1. Sr2HF10P (space group P-1, No. 2): r2SCAN shifted to the HSE06 gap long-wavelength refractive index 1.41, high-frequency relative permittivity 1.99, 589 nm refractive index 1.42, zero-frequency electronic birefringence Δn(0) 0.032, refractive-index anisotropy at 589 nm 0.033, reciprocal dispersive power 120
2. ZrBaTe3 (space group Pnma, No. 62): HSE06 hybrid DFT calculated lowest direct bandgap 0.35 eV, calculated E_gap with SO coupling 0.20 eV, calculated minimum direct band gap with spin-orbit coupling 0.25 eV